Calculations on Sc2Pd5In (Pbam) with r2SCAN yield a conventional cell volume of 264.6 Å³, a number of atoms in the cell of 16 and a volume per atom of 16.54 Å³.
Calculations on In3Ga2Sn2 (C2/m) with r2SCAN yield a unit cell volume of 342.3 Å³ and a number of formula units Z of 2.
With r2SCAN, we obtain for Ca₇Ce₈Re₈InH₄₈ (F-43m) a volume of the conventional unit cell (288 atoms) of 3174 Å³.
Calculations on Cd₂HgO₃ (R-3m) with MACE-MPA-0 (machine-learned potential) yield a unit cell volume (hexagonal axes) of 285.1 Å³ and a number of formula units Z of 3.
With LDA, we obtain for PtSn4 (Ccce) a unit-cell volume of 458.6 Å³ and a number of atoms in the cell of 20.
With GAM, we obtain for AgInSO (P2/m) a volume of the unit cell of 153.2 Å³ and a number of formula units Z of 2.
With r2SCAN, we obtain for Zn₅Al₂S₈ (C2) a unit cell volume of 605.4 Å³, a number of atoms in the cell of 30 and a volume per atom of 20.18 Å³.
Calculations on KLi₂Sb (Pmmn) with PBEsol yield a unit cell volume of 214.7 Å³ and a number of formula units Z of 2.